DFT results

Mg18Al11 [Cm]
functional: r2SCAN
bulk modulus K: 53 GPa

CsFe₂Se₃ [Cmcm, orthorhombic]
functional: r²SCAN+rVV10
bulk modulus K: 20 GPa